formula  symmetry  method  result
Ag4Ir3BS8O32  C2/m  hybrid DFT (HSE06)  cell volume 1214 Å³; number of formula units Z 2; volume per atom 12.65 Å³
rhombohedral Ti2CAs  No. 160  TPSS  cell volume (hexagonal axes, 12 atoms) 159.3 Å³